Computed values

crystal & symmetry & case & method & result & measured \\
\hline
BaSi$_{2}$O$_{5}$ & Cmce & - & DFT-r2SCAN & formation energy per atom -3.02 eV atom⁻¹ & BaSi2O5 (Pnma): formation enthalpy -2553.1 kJ/mol, or -3.3076 eV/atom (298 K) \\
VSbO$_{4}$ & I4$_{1}$md & 121Sb Mössbauer parameters & DFT-r2SCAN & antimony isomer shift referenced to InSb 7.39 mm/s; Sb quadrupole coupling constant 2.23 mm/s; zz component of the Sb electric-field-gradient tensor in its principal axis system -5.09 ×10²¹ V/m²; asymmetry parameter η of the Sb EFG tensor 0.69 & - \\
hafnium nickel aluminum antimonide (Hf$_{2}$Ni$_{2}$AlSb) & I-42d & - & DFT-r2SCAN & d$_{NN}$(Hf–Ni) 2.54 Å; d$_{NN}$(Ni–Al) 2.58 Å; d$_{NN}$(Ni–Sb) 2.60 Å & - \\
Sc4C2SbTe & P-6m2 & - & DFT-r2SCAN & N(E$_{F}$) including spin-orbit coupling 0.30 per eV per atom & - \\